Computed values

compound	space group	functional	magnetic moment [μB per atom]
ScFe2GeC	Cmcm	r2SCAN	0.4
NbFeSi (niobium iron silicide)	P21/m	r2SCAN	0.0
SnNbS2 (tin niobium sulfide)	P63/mmc	r2SCAN	0.0
CuHfSnO5 (copper hafnium tin oxide)	P21	r²SCAN+rVV10	0.0